Computed values

GGA-PBEsol predicts that TaW₆ (R3̄) has a unit-cell volume (hexagonal axes) of 334.0 Å³, a number of atoms in the cell of 21 and a volume per atom of 15.90 Å³.
LAK gives GaAlN2 (P3m1) a volume of the unit cell of 44.52 Å³ and a number of formula units Z of 1.
GFN1-xTB (tight binding) gives OTi₆ (P3̄1m) a unit cell volume of 110.6 Å³ and a number of formula units Z of 1.
HSE gives LuVPO (Pmma) a unit-cell volume (Z = 2) of 137.4 Å³.